| Compound | Space group | Method | Energy above the ground-state hull [meV per atom] | Cohesive energy [eV/atom] | DOS at E_F [per eV per atom] | Band-structure Sommerfeld coefficient γ_band [mJ/(mol K²)] | Density [g cm⁻³] |
|---|---|---|---|---|---|---|---|
| Sc3Zr5 | Pmm2 | r²SCAN | 21 | 5.06 | 0.80 | 15.12 | 5.14 |